First-principles data

With r2SCAN+rVV10, we obtain for rhombohedral Cs3PbCe3Te8 (space group No. 166) a ⟨V_Bader⟩(Cs) of 41.2 Å³, a ⟨V_Bader⟩(Pb) of 28.2 Å³, a ⟨V_Bader⟩(Ce) of 22.0 Å³ and a ⟨V_Bader⟩(Te) of 50.3 Å³.
Calculations on tetragonal TiCoSi (space group No. 129) with PBEsol yield an elastic constant C33 of 360.3 GPa, an elastic constant C44 of 82.18 GPa, an isotropic Poisson ratio (VRH) of 0.276, a longitudinal sound speed in the polycrystalline material of 7.372 km/s, a transverse sound velocity vt of the polycrystalline aggregate of 4.098 km/s and a Debye temperature (elastic) of 578.6 K.
Calculations on TiNbCo3Al3 (space group Pmm2) (on the lattice of TiNbRu3Al3) with PBEsol yield a total magnetic moment per atom of 0.09 μB/atom.
With r2SCAN+rVV10, we obtain for tantalum(110) on a Ga-ended Ti2GaC(0001) substrate a work of separation of 4.28 J m-2, a Wad (capped at 2γ_metal) of 4.28 J m-2, an angle of contact of 60.2 deg and a metal–substrate distance of 2.22 Å.
Calculations on LaCo4B (space group P6/mmm) (compare: mixture) with PBEsol against the same mixture relaxed again yield a PBEsol energy relative to the mixture of competing phases of 10 meV per atom.
With BEEF-vdW, we obtain for monoclinic Mn3Pd7 (space group No. 12) (collinear AFM, moments changing sign from one (010) plane to the next) a mean density of states in a window of roughly ±0.4 eV centred on EF of 0.699 states/eV per atom and a largest single-site spin moment (m_max) of 3.928 μB.
With r2SCAN+rVV10, we obtain for monoclinic Sr3LaSb3 (space group No. 9) an elastic stiffness C11 of 86.5 GPa, an elastic stiffness C12 of 17.8 GPa, an elastic stiffness C13 of 17.8 GPa, an elastic stiffness C22 of 76.4 GPa, an elastic stiffness C23 of 30.9 GPa and an elastic stiffness C33 of 72.1 GPa.
With r2SCAN, we obtain for orthorhombic PrGaO3 (space group No. 62) (remark: without LO-TO splitting) a highest optical phonon frequency at Γ of 701 1/cm.
Calculations on orthorhombic DyCr6Ge6(011) (space group No. 38) (terminated by 2 Ge over Dy and, on the other side, terminated by 2 Ge over 2 Cr) with r2SCAN yield a γ_avg of 1.28 J m-2 and a mean tensile surface stress averaged over in-plane directions of 0.2 N/m.
Calculations on tetragonal TiRh2Al3(110) (space group No. 123) (thickness t = 4.2 Å) with r2SCAN+SOC yield a surface energy of 1.95 J m-2.
Calculations on cubic NbMoCr4 (space group No. 216) with r2SCAN yield an interband contribution to ε2 at 3 eV of 23 and an interband contribution to ε2 at 5 eV of 11.
With r2SCAN+U+rVV10, we obtain for monoclinic CsRb2Cu2Cl6 (space group No. 12) an electric field gradient Vzz at Cs of -6.31 ×10²¹ V/m², an asymmetry parameter of the electric field gradient at Cs of 0.05, a magnitude of CQ(Cs) of 0.524 MHz, a highest-frequency Cs NQR line of 0.112 MHz, an electric field gradient Vzz at Rb of -1.60 ×10²¹ V/m² and an asymmetry parameter of the electric field gradient at Rb of 0.33.
With HSE06, we obtain for cubic KRhPbH6 (space group No. 216) a calculated direct gap Eg^dir of 3.01 eV, a calculated band-gap energy (incl. SOC) of 2.29 eV and a calculated lowest direct energy gap with spin–orbit effects of 2.94 eV.
Calculations on hexagonal Y2Mn7B3 (space group No. 191) with r2SCAN + SOC yield a magnetic anisotropy energy density of -1.68 MJ/m³, a magneto-crystalline anisotropy energy E_MCA of -0.24 meV per magnetic atom and a magnetic polarization J (spin only) of 0.77 T.
Calculations on 3R-MoTe2 (space group No. 160) with r2SCAN yield a Fröhlich coupling constant αh of 0.10 and a Fröhlich coupling constant αe of 0.065.
With r2SCAN, we obtain for tetragonal Pd5BiSe (space group No. 123) a volume per atom of 17.5 A^3/atom.
With r2SCAN, we obtain for cubic V6FeIr (space group No. 200) (remark: metallic, and in good metals electrons carry most of the heat) a Pugh's ratio B/G of 1.93, a vl of 6.49 km/s, a sound velocity vT (shear mode) of 3.59 km/s, a Debye-averaged speed of sound of 4.00 km/s, a TD of 506 K and an amorphous limit of the lattice thermal conductivity of 1.4 W/m-K.
Calculations on hexagonal KNbS2(0001) (space group No. 194) with r2SCAN+rVV10 yield a surface ionization potential of 2.15 eV.
With r2SCAN+rVV10, we obtain for β-NaVO3 (space group Pnma) a total magnetic moment per atom of 0.00 μB/atom.
With r2SCAN+rVV10, we obtain for monoclinic Pb4SeCl6 (space group No. 8) an electron occupation of the 6s subshell per lead atom of 2.0, a DOS-weighted average of E − E_VBM over occupied Pb 6s states of -6.68 eV, an electron occupation of the 6p subshell per lead atom of 1.3, an electron occupation of the 4p subshell per selenium atom of 4.6, a DOS-weighted average of E − E_VBM over occupied Se 4p states of -0.90 eV and an electron occupation of the 3p subshell per chlorine atom of 5.5.
Calculations on orthorhombic Fe3Ni2Rh (space group No. 65) with r2SCAN + SOC yield a magnetic polarization J (spin only) of 1.80 T.
Calculations on hexagonal SrCu (space group No. 194) with r2SCAN yield an interlayer sliding barrier of 1.28 meV/Å² and a sliding barrier ΔE_slide (larger value if there are two inequivalent gaps) of 1.28 meV/Å².
With r2SCAN, we obtain for cubic Ni6Ge2H (space group No. 225) an absorption cross section per unit volume of a small sphere in water from 400 to 700 nm of 20 μm²/μm³ and an absorption cross section per unit volume of a small sphere in water from 700 to 1350 nm of 2.4 μm²/μm³.
With r2SCAN, we obtain for the point defect N(i)× in tetragonal ZrTa2Nb3 (space group No. 123) (24-site supercell) a mean density of states in a window of roughly ±0.4 eV centred on EF of 1.233 states/eV per atom.